MgCu2Cl4 [Aem2, No. 39] / GFN1-xTB (tight binding) / unit cell volume 646.4 Å³ / number of atoms in the cell 28 / volume per atom 23.08 Å³
Pb5SSe3Te [Cm] / HSE06 hybrid DFT / unit-cell volume 595.6 Å³ / number of atoms in the cell 20
TaCuB4 [P6/mmm] / r2SCAN meta-GGA / cell volume 54.36 Å³ / number of atoms in the cell 6 / volume per atom 9.060 Å³
Ga2PdIrLa [P4/nmm, No. 129] / r2SCAN meta-GGA / cell volume V (Z = 2) 192.7 Å³ / volume per atom 19.27 Å³
Pd3Te4 [C2/m, No. 12] / r2SCAN+rVV10 / volume of the unit cell (14 atoms) 325.1 Å³ / volume per atom 23.22 Å³
RuMo [P-3m1] / PET-OMAD-S (machine-learned potential) / unit cell volume 57.54 Å³ / number of atoms in the cell 4 / volume per atom 14.39 Å³
ordered KNa0.5Li0.5S0.5Se0.5 [Pmm2, No. 25] / GGA-PBEsol / cell volume V 148.8 Å³ / number of atoms in the cell 6
Mn4CsN3 [P4/mmm, No. 123] / r2SCAN meta-GGA / unit cell volume 121.1 Å³ / number of atoms in the cell 8
Nb5As6 [P63/mcm, No. 193] / PET-OMat-S (machine-learned potential) / cell volume (22 atoms) 419.3 Å³
Hf3CN2 [P21/m, No. 11] / PET-OMat-S (machine-learned potential) / volume of the unit cell (12 atoms) 143.7 Å³
ZnRh2Nb [I4/mmm, No. 139] / GGA-PBEsol / unit cell volume 114.6 Å³ / number of formula units Z 2
NiSn [P63/mmc] / SCAN / volume of the unit cell (Z = 2) 67.15 Å³
KCNSe [Pbcm, No. 57] / r2SCAN meta-GGA / cell volume V 361.6 Å³ / number of formula units Z 4 / volume per atom 22.60 Å³
WFe2O6 [P-31m, No. 162] / r2SCAN meta-GGA / unit-cell volume 92.61 Å³ / number of atoms in the cell 9
Ga3Mn3Mg4 [Pmna, No. 53] / r2SCAN meta-GGA / volume of the conventional unit cell 706.0 Å³ / number of formula units Z 4
Ag [Fm-3m, No. 225] / GGA-PBEsol / unit cell volume (4 atoms) 66.55 Å³ / volume per atom 16.64 Å³
ordered Hf0.25Zr0.5Ti0.25O2 [I-42m, No. 121] / GGA-PBE / cell volume V (24 atoms) 270.2 Å³
Nb3Zr2N5 [R-3m, No. 166] / PET-MAD-S 1.6 (machine-learned potential) / unit cell volume (hexagonal axes) 341.3 Å³ / number of atoms in the cell 30
Pb4SSeTe2 [C2/m] / GGA-PBE / volume of the conventional unit cell 508.7 Å³ / number of formula units Z 2
Pb2NiWO6 [Fm-3m] / PET-OMat-S (machine-learned potential) / cell volume V 522.1 Å³ / number of atoms in the cell 40 / volume per atom 13.05 Å³
CdZn2Sn3O9 [P3c1] / r2SCAN meta-GGA / unit cell volume 349.5 Å³ / number of atoms in the cell 30
CrZn3HgCl8 [C2, No. 5] / r2SCAN+U / volume of the conventional unit cell 645.1 Å³ / number of atoms in the cell 26
MgLi2B2 [R-3m, No. 166] / r2SCAN+rVV10 / cell volume V (hexagonal axes) 202.2 Å³ / number of formula units Z 3 / volume per atom 13.48 Å³
VTiC2 [R-3m, No. 166] / r2SCAN meta-GGA / unit cell volume (hexagonal axes, Z = 3) 114.0 Å³
Cd6S3SeTe2 [Pmm2, No. 25] / GGA-PBEsol / conventional cell volume (Z = 1) 339.4 Å³
AlSc2Si2 [P4/mbm, No. 127] / r2SCAN meta-GGA / volume of the unit cell 173.3 Å³ / number of formula units Z 2 / volume per atom 17.33 Å³
TiRh3Au5 [Imm2] / r2SCAN meta-GGA / unit-cell volume 287.6 Å³ / number of formula units Z 2
D022 Al3Ti / MACE-MPA-0 (machine-learned potential) / unit cell volume 124.6 Å³ / number of atoms in the cell 8
LaAcCs2S3O [Pm, No. 6] / BLYP / conventional cell volume (8 atoms) 271.7 Å³
Y3GaP4 [Pm-3m] / GGA-PBEsol / unit cell volume 170.4 Å³ / number of atoms in the cell 8 / volume per atom 21.30 Å³
SrHgF3 [R3c] / r2SCAN meta-GGA / volume of the unit cell (hexagonal axes, Z = 6) 563.9 Å³ / volume per atom 18.80 Å³
ScBiO3 [Pnma, No. 62] / GGA-PBEsol / unit cell volume (20 atoms) 257.9 Å³